First-principles data

ZrOSe [P213], n-type conduction / HSE06 with spin–orbit coupling / Seebeck coefficient at 600 K (doping 1e+18 per cm³) -724 μV/K / Seebeck coefficient at 600 K (doping 1e+19 per cm³) -526 μV/K / Seebeck coefficient at 600 K (doping 1e+20 per cm³) -329 μV/K / Seebeck coefficient at 600 K (doping 1e+21 per cm³) -144 μV/K
Cd3SeS2 [Fdd2] / r2SCAN+rVV10 and r2SCAN / largest longitudinal e 0.34 C/m² / largest longitudinal d 7.3 pC/N / largest shear d 12.7 pC/N / size of hydrostatic d 0.0 pC/N / largest longitudinal g 85.3 mV m/N / largest thickness coupling k2 1.6 %
a-La2O3, Au at an interstitial site (Au_i), ⟨…⟩ over sites / HSE06 (remark: this method missed its lab check; a learned potential made the glass) / vertical level above valence band (charge +3 to +2) 3.74 eV / vertical level below conduction band (charge +3 to +2) 0.99 eV / vertical level above valence band (charge +2 to +1) 2.58 eV / vertical level below conduction band (charge +2 to +1) 2.18 eV / vertical level above valence band (charge 0 to +1) 1.27 eV / vertical level below conduction band (charge 0 to +1) 3.46 eV
Ir3SbO8 [Immm] / r2SCAN / formation energy -1.06 eV/atom
NiSi2(111)/tetragonal YSi2(103) stack / r2SCAN+rVV10 / work of separation 2.04 J/m² / shortest distance across 2.30 Å / contact potential 0.341 eV
Mg-V-Ru-Ir compound MgVRuIr [F-43m] / r2SCAN / computed band gap with spin-orbit coupling 0.00 eV
barium silver germanide (BaAgGe2) [Cmcm] / r2SCAN / formation energy -0.42 eV/atom
C12H14Cl2O4 [C2/c] / r2SCAN+rVV10 / distance to the next valence band 0.00 eV
zirconium nickel phosphide (Zr2NiP) [P21/m], (10-1) surface, NM calculation / r2SCAN / surface energy 1.70 J/m2
scandium iron carbide (Sc3FeC4) [Immm] / r2SCAN / formation energy -0.50 eV/atom
C12H36GaI3O6S6 [R-3] / r2SCAN+rVV10 / electrons per atom (filled shells, Ga 4s) 0.5 / band centre from the valence band top (filled shells, Ga 4s) -8.97 eV / electrons per atom (filled shells, Ga 4p) 0.8 / band centre from the valence band top (filled shells, Ga 4p) -7.01 eV / electrons per atom (filled shells, H 1s) 0.6 / band centre from the valence band top (filled shells, H 1s) -5.88 eV
CaGa2Sb2O7 [R32] / r2SCAN / shear modulus 22 GPa / Young's modulus 59 GPa
scandium nickel arsenide (Sc2NiAs2) [P63mc] / r2SCAN / plasma frequency 0.93 eV / rms Fermi velocity 2.34 ×10⁵ m/s / resistivity times mean free path 187 ×10⁻¹⁶ Ω m² / lowest plasma frequency 0.83 eV / highest plasma frequency 0.97 eV / resistivity times mean free path along best axis 170 ×10⁻¹⁶ Ω m²
Hf-W-Ga compound HfWGa [Pmmn] / r2SCAN / shear modulus 73.8 GPa / Young's modulus 195 GPa / Poisson ratio 0.32 / density 13.7 g/cm³ / hydrostatic bulk modulus 182 GPa / universal anisotropy index 5.1
C6H12ClCuNO5 [Cc] / r2SCAN+rVV10 / hole mass (along c) 12 m_e / hole mass (along b) 25 m_e
Sr-Pt-Ga compound Sr3Pt2Ga3 [Cmcm] / r2SCAN / states at the Fermi level per eV per atom of its element (Sr 4d) 0.37 / states at the Fermi level per eV per atom of its element (Pt 5d) 0.23 / states at the Fermi level per eV per atom of its element (Ga 4s) 0.038 / states at the Fermi level per eV per atom of its element (Ga 4p) 0.69